First-principles data

compound & space group & theory & result \\
\hline
rhombohedral Cu3TaS3Te & R3m & PBEsol & volume of the conventional unit cell (hexagonal axes, Z = 3) 509.8 Å³; volume per atom 21.24 Å³ \\
InBTeF4 & F-43m & SevenNet-l3i5 (machine-learned potential) & volume of the conventional unit cell (28 atoms) 509.2 Å³ \\
triclinic Ru2Br3Cl12 & P-1 & r²SCAN+rVV10 & volume of the conventional unit cell 474.8 Å³; number of formula units Z 1 \\
tetragonal Au2CuSiTe4 & I-4 & HSE06 & volume of the conventional unit cell 451.2 Å³; number of formula units Z 2 \\
monoclinic SrHf4N6 & C2/m & r²SCAN & volume of the conventional unit cell 606.3 Å³; number of formula units Z 4 \\
hexagonal Mo3InTe3 & P63/m & PET-OMAD-S (machine-learned potential) & volume of the conventional unit cell 345.6 Å³; number of formula units Z 2 \\
orthorhombic WMnZn & Ama2 & PET-OMat-S (machine-learned potential) & volume of the conventional unit cell 321.5 Å³; number of formula units Z 8 \\
tetragonal La2Rh4ZnGe3 & P-4m2 & r²SCAN & volume of the conventional unit cell 185.2 Å³; number of formula units Z 1; volume per atom 18.52 Å³ \\
orthorhombic KNaTa2O6 & Amm2 & MACE-MPA-0 (machine-learned potential) & volume of the conventional unit cell (20 atoms) 257.2 Å³; volume per atom 12.86 Å³ \\
cubic W3Ir & Pm-3n & LDA & volume of the conventional unit cell 120.2 Å³; number of atoms in the cell 8 \\
InSb & - & LDA & volume of the conventional unit cell (Z = 4) 271.9 Å³ \\
Hf6CO & P312 & MACE-MPA-0 (machine-learned potential) & volume of the conventional unit cell 141.7 Å³; number of formula units Z 1 \\
Ag5AuSn2 & Pm & r²SCAN & volume of the conventional unit cell (8 atoms) 150.7 Å³ \\
monoclinic Na4AgAlSn2 & C2/m & PET-OMAD-S (machine-learned potential) & volume of the conventional unit cell (16 atoms) 415.8 Å³ \\
monoclinic Ga2MoSe6 & P21/c & r²SCAN+rVV10 & volume of the conventional unit cell 1838 Å³; number of formula units Z 8 \\
Al5AsTe4 & Immm & PBEsol & volume of the conventional unit cell 457.6 Å³; number of atoms in the cell 20 \\